formula, symmetry, theory, result
AlGaB₂N₄, P3m1, DFT-LDA, unit cell volume 65.60 Å³; number of formula units Z 1; volume per atom 8.201 Å³
Nd10OSe14, I41/acd, DFT-LDA, unit cell volume (Z = 8) 4804 Å³
Ag₂GeTe₂Se, Cmc2₁, r2SCAN+rVV10, cell volume V 691.4 Å³; number of atoms in the cell 24; volume per atom 28.81 Å³
GaInO₃, P6₃/mmc, r2SCAN meta-GGA, unit cell volume 115.0 Å³; number of formula units Z 2; volume per atom 11.50 Å³
Ru₂ZrHfSb₂, P-4m2, DFT (PBEsol), volume of the unit cell 122.6 Å³; number of formula units Z 1; volume per atom 20.43 Å³
Mo₃ScN₆, P6₃22, r2SCAN meta-GGA, cell volume (Z = 2) 236.0 Å³
BTaO4, I41/amd, SevenNet-0 (machine-learned potential), unit cell volume 218.0 Å³; number of formula units Z 4
Al₂LaCeSi₂, Imm2, DFT (PBE), cell volume V (Z = 2) 267.5 Å³
ScMgRbCl₆, P312, PET-OMAD-S (machine-learned potential), cell volume (Z = 1) 263.1 Å³; volume per atom 29.24 Å³
RhIrS3, Pca21, r2SCAN+rVV10, unit cell volume (Z = 4) 312.8 Å³; volume per atom 15.64 Å³
Hf3ZrO8, Pmm2, SevenNet-l3i5 (machine-learned potential), volume of the conventional unit cell 136.6 Å³; number of atoms in the cell 12
Al₂Ga₂InP₅, R3m, DFT (PBEsol), volume of the unit cell (hexagonal axes) 637.7 Å³; number of formula units Z 3
BaNb5O13, Pbcm, r2SCAN meta-GGA, cell volume V 1029 Å³; number of formula units Z 4; volume per atom 13.54 Å³
Hg₅S₄Se, R3m, DFT (PBEsol), unit cell volume (hexagonal axes) 786.1 Å³; number of atoms in the cell 30
GaP, P4₂/mnm, DFT-LDA, unit cell volume (8 atoms) 169.5 Å³
Al₄Fe₂Zn₃Te₁₂, Cm, r2SCAN+rVV10, cell volume (42 atoms) 1218 Å³
GeSn₂ZnO₄, P4mm, rev-vdW-DF2, cell volume 134.7 Å³; number of atoms in the cell 8
VWS₃Se, P3m1, PBE+D3(BJ), cell volume 105.8 Å³; number of formula units Z 1; volume per atom 17.63 Å³
SmN, Fm-3m, DFT (PBE), volume of the conventional unit cell 130.2 Å³; number of atoms in the cell 8
ZnTiZrHf, P4mm, r2SCAN meta-GGA, cell volume V 76.72 Å³; number of formula units Z 1
Cd₄BeMgSe₂Te₄, C2, r2SCAN meta-GGA, cell volume 725.9 Å³; number of atoms in the cell 24
Er2AsCl2, P-3m1, r2SCAN+rVV10, unit cell volume (5 atoms) 123.1 Å³
MgGaO(BO3), Pnma, r2SCAN meta-GGA, cell volume V 262.6 Å³; number of atoms in the cell 28; volume per atom 9.380 Å³
SnSi3, P3m1, r2SCAN meta-GGA, unit-cell volume 94.21 Å³; number of formula units Z 1
W₃VS₈, Imm2, PBE+D3(BJ), unit cell volume 410.4 Å³; number of atoms in the cell 24
Tm8Te, P-62m, r2SCAN meta-GGA, unit cell volume (Z = 1) 265.4 Å³; volume per atom 29.49 Å³
NbCrO₄, I4₁md, r2SCAN meta-GGA, unit cell volume (Z = 4) 260.6 Å³; volume per atom 10.86 Å³
AuLu₈Na₇S₁₆, C2, r2SCAN meta-GGA, cell volume 1407 Å³; number of atoms in the cell 64
P, R-3m, r2SCAN+D3(BJ), volume of the unit cell (hexagonal axes) 612.6 Å³; number of atoms in the cell 24
ScLiNa₂Br₆, R3, r2SCAN+rVV10, cell volume V (hexagonal axes) 806.1 Å³; number of atoms in the cell 30
Bi₂GaHf₆, P-62m, r2SCAN meta-GGA, cell volume 197.5 Å³; number of atoms in the cell 9
Cu₄NaP₂, R-3m, r2SCAN+rVV10, "conventional cell volume (hexagonal axes, 21 atoms) 309.5 Å³"